Calculated properties

Calculations on RuPtO$_{4}$ (Cmmm) (pressure: 4 GPa) with HSE06 yield an atomic volume of 10.3 Å3/atom.
With r2SCAN, we obtain for CrPd$_{8}$ (I4/mmm) an atomic volume of 14.8 Å3/atom.
With r2SCAN, we obtain for SrIr$_{2}$P$_{2}$ (P3$_{2}$21) an atomic volume of 18.6 Å3/atom.
Calculations on AgZnGa$_{2}$ (Cmcm) with HSE06 yield an atomic volume of 18.1 Å3/atom.
Calculations on SrCrIn$_{5}$ (P4/mmm) with r2SCAN yield an atomic volume of 25.9 Å3/atom.
With r2SCAN, we obtain for Sr2CrO3 (Immm) an atomic volume of 15.1 Å3/atom.
Calculations on LaCu$_{3}$Ti$_{4}$O$_{12}$ (Im$\bar{3}$) with r2SCAN+U yield an atomic volume of 10.4 Å3/atom.
With r2SCAN+rVV10, we obtain for Ni(O$_{2}$)$_{2}$F$_{2}$ (Pca2$_{1}$) an atomic volume of 12.8 Å3/atom.